First-principles data

1. RbScS2 (R-3m): HSE κ_lat (a axis, 300 K, HSE06 BTE) 5.19 W/(m·K), κ_L along b at 300 K (BTE, HSE06) 5.19 W/(m·K), HSE06 lattice thermal conductivity κ_lat in the c direction at 300 K from the phonon Boltzmann equation 3.37 W/(m·K), Λ_50 at 300 K (phonon BTE, HSE06) 14.6 nm, mean phonon thermal conductivity κ_ph at 300 K for isotopically pure material (Boltzmann transport, HSE06) 4.61 W/(m·K), fraction of the scattering of heat-carrying phonons arising from four-phonon (4ph) processes in an HSE06 Boltzmann transport calculation at 300 K 8.7 %
2. Ag3Ge5P6 (I-43m): HSE κ_lat (a axis, 300 K, HSE06 BTE) 0.73 W/(m·K), κ_L along b at 300 K (BTE, HSE06) 0.73 W/(m·K), HSE06 lattice thermal conductivity κ_lat in the c direction at 300 K from the phonon Boltzmann equation 0.73 W/(m·K), Λ_50 at 300 K (phonon BTE, HSE06) 4.7 nm, fraction of the scattering of heat-carrying phonons arising from four-phonon (4ph) processes in an HSE06 Boltzmann transport calculation at 300 K 19.3 %, lattice contribution to the thermal conductivity at 300 K, maximum over all directions (Boltzmann transport, HSE06) 0.73 W/(m·K) [experiment: thermal conductivity = 1.2 W/(m K) (300 K, approximate, described as mainly lattice part), thermal conductivity = 1.2 W/(m K) (300 K, lattice part, approximate value)]